Calculated properties

Crystal & Symmetry & Method & Reflectance dip wavelength [nm] & Reflectance at the local minimum of the reflection spectrum [%] \\
\hline
LaAuGa₃ & Cmcm & r²SCAN & 460 & 53 \\
C15b YbCu₄In & - & r²SCAN & 700 & 52 \\
VRuRhAl & F-43m & r²SCAN & 430 & 53 \\
Mg₂ScHf₃N₆ & C2/m & r²SCAN & 730 & 2 \\
La₄GeAs₂Se & P2/m & r2SCAN+rVV10 & 550 & 29 \\
Y₂Pd₅In & I4mm & r²SCAN & 540 & 48 \\
Zr₃Ru₄In & R3̄m & r²SCAN & 690 & 46 \\
Pd3Se8 & R-3 & r²SCAN & 440 & 37 \\
NiPtCuSn & F4̄3m & r²SCAN & 420 & 34 \\
La2Al3 & Cmce & r²SCAN & 630 & 57 \\
Hf₂TiRh₉ & P4/mmm & r²SCAN & 460 & 51 \\
TiV5Mn4 & P4/mmm & r²SCAN & 580 & 48 \\
CaLaGa₂ & Amm2 & r²SCAN & 700 & 47 \\
Zr₂Pd₂CuAgIn₂ & P4̄m2 & r²SCAN & 430 & 37 \\
La2BeSiN & P21/m & r²SCAN & 400 & 31 \\
Ba2Sr2PdAu2 & C2/m & r²SCAN & 450 & 26 \\